Simulation summary

Crystal & Space group & Functional & Result \\
\hline
Sr3MgAu3 & C2/m & DFT-r2SCAN & states at the Fermi level per eV per atom of its element (Sr 4d) 0.57; states at the Fermi level per eV per atom of its element (Au 5d) 0.036 \\
C1 Dy3 In1 & Pm-3m, no. 221 & DFT-r2SCAN & states at the Fermi level per eV per atom of its element (Dy 5d) 0.10; states at the Fermi level per eV per atom of its element (In 5s) 0.001; states at the Fermi level per eV per atom of its element (In 5p) 0.046; states at the Fermi level per eV per atom of its element (C 2p) 0.017 \\